{"compound": "LuNiO3", "space_group": "Imma", "system": "(100) surface, ending in half a plane of O over LuNiO", "method": "DFT (r2SCAN)", "vacuum work function [eV]": 6.14}
{"compound": "HfAs", "space_group": "Cmcm", "system": "(001) surface, 10.9 Å film", "method": "optB86b-vdW", "vacuum work function [eV]": 3.44}
{"compound": "hexagonal LiSmGe", "space_group": "P-62m", "system": "(11-21) surface plane, terminated by 2 Ge, with 2 Sm beneath", "method": "DFT (r2SCAN)", "vacuum work function [eV]": 3.65}
{"compound": "tetragonal YGa6", "space_group": "P4/nbm", "system": "(100) surface plane, YGa2-terminated, with 2 Ga beneath", "method": "DFT (r2SCAN)", "vacuum work function [eV]": 4.04}
{"compound": "tetragonal RhIn2", "space_group": "P4/mmm", "system": "(111) surface plane, RhIn2-terminated, with RhIn2 beneath", "method": "DFT (r2SCAN)", "vacuum work function [eV]": 4.44}
{"compound": "CsCl-type TiCo", "system": "(110) surface plane", "method": "DFT (r2SCAN)", "vacuum work function [eV]": 4.17}
{"compound": "cubic LaPt4In", "space_group": "F-43m", "system": "(110) surface plane, terminated by half a layer of Pt, with LaPt2In beneath", "method": "DFT (r2SCAN)", "vacuum work function [eV]": 3.98}
{"compound": "rhombohedral CoNi3", "space_group": "R-3m", "system": "(0001) surface plane, Ni-terminated, with Co beneath", "method": "DFT (r2SCAN)", "vacuum work function [eV]": 4.77}
{"compound": "orthorhombic Mn5Ir", "space_group": "Cmmm", "system": "(101) surface plane", "method": "DFT (r2SCAN)", "vacuum work function [eV]": 3.91}
{"compound": "CoIn2", "system": "(101) slab, thickness: approx. 8 Å", "method": "DFT (r2SCAN)", "remark": "doubtful: the cells may be in different spin or electronic states, so their differences needn't come from the stated change", "vacuum work function [eV]": 4.37}
{"compound": "tetragonal CaRh2Si2", "space_group": "I4/mmm", "system": "(105) surface plane", "method": "DFT (r2SCAN)", "vacuum work function [eV]": 3.37}
{"compound": "ZrSn2", "space_group": "Cmcm", "system": "(021) surface", "method": "DFT (r2SCAN)", "vacuum work function [eV]": 4.41}